Ti3Pd4Al2 (space group C2/m); DFT-r2SCAN; maximum spin moment within an atomic sphere: 0.68 Bohr magnetons
CsSbClF3 (space group I-42m); r²SCAN shifted to the HSE06 gap; RI (long-wavelength limit): 1.69; high-frequency dielectric constant: 2.87; real part of the complex refractive index at 589 nm: 1.73; birefringence Δn at long wavelengths: 0.153; optical anisotropy Δn (589 nm): 0.183; Abbe no.: 25
OSc2Zr(10-11) surface (space group #194), outermost layer Sc, subsurface O and, on the other side, outermost layer Zr, subsurface Sc and O; DFT-r2SCAN; surface energy averaged over both terminations: 1.44 J/m^2; mean surface stress (fxx + fyy)/2 (tension positive): 1.2 N/m
Al4BaS7 (space group #31), K atom occupying a Ba lattice site, defect formation energy minimized over growth conditions; r²SCAN with HSE06 band edges; formation energy with the Fermi level at midgap: -0.37 eV
O5Pd2Pr2 (space group #84); DFT-r2SCAN; average Pr Bader charge: 2.20 e; average Pd Bader charge: 0.77 e; average O Bader charge: -1.19 e
ScNiC2 (space group P4/nmm); DFT-PBEsol; density of states N(E) averaged over approximately EF ± 0.2 eV: 0.424 states/eV per atom
As2CaHgSr (space group #36); r²SCAN+rVV10; volume per atom: 26.2 Å³/atom
β′-Mg9Si5, at T = 600 K; DFT-r2SCAN; median mean free path of heat-carrying phonons: 8.8 nm; thermal-conductivity-weighted median phonon group velocity: 4.2 km s⁻¹; median relaxation time τ of the heat carriers: 1.9 ps